{"compound": "orthorhombic In4AlPAs4", "space_group": "Imm2", "method": "SOGGA11", "shear modulus (Hill average) [GPa]": 21.51, "Young's modulus (Hill average) [GPa]": 57.77, "Poisson's ratio (Hill average)": 0.343, "Vickers hardness (empirical estimate) [GPa]": 3.248, "longitudinal speed of sound in a polycrystal [km/s]": 4.234}
{"compound": "PbSb2Te4", "space_group": "R-3m", "method": "r2SCAN + SOC", "remark": "The undoped crystal's own electrons and holes change the coefficient by 10 μV/K or more up to 10¹⁸ per cm³ at 300 K, up to 10¹⁹ at 600 K and up to 10²⁰ at 900 K, and the second set's often at heavier doping and lower temperature too. Those values hang on the gap, and on giving electrons and holes the same relaxation time. r2SCAN usually makes a gap too narrow. HSE06 gives these bands a gap of 0.12 eV", "undoped Seebeck coefficient with scattering by density of states (300 K) [μV/K]": -9, "undoped Seebeck coefficient with scattering by density of states (600 K) [μV/K]": -19, "undoped Seebeck coefficient with scattering by density of states (900 K) [μV/K]": -22}